DFT results

[DFT-PBEsol] Ba4Ru3O10 (space group Cmce) (remark: in its own antiferromagnetic order): magnetic moment = 0.00 μB per formula unit
[r2SCAN+rVV10] Sn2TeO7 (space group P-1): total magnetic moment per formula unit = 0.00 μB
[r2SCAN+rVV10] Hg4Te3Se (space group P-43m): net moment m per formula unit = 0.00 Bohr magnetons
[DFT-PBEsol] tetragonal TiPd2Zn3 (space group P4mm): magnetic moment per formula unit = 0.49 μB
[DFT (r2SCAN)] ScCo2Al (space group Fm-3m) (remark: the magnetic order is undecided): net magnetic moment = 0.00 μB per formula unit
[DFT (r2SCAN)] Li6NbPS8 (space group P-42m): magnetic moment = 0.00 μB per formula unit
[DFT (r2SCAN)] hexagonal CoCu7 (space group P-6m2) (remark: another spin order may be lower): total spin moment per formula unit = 2.04 μB
[hybrid DFT (HSE06)] trigonal Li2Mg3Be12SiN12 (space group P-31m): total magnetic moment = 0.00 μB per formula unit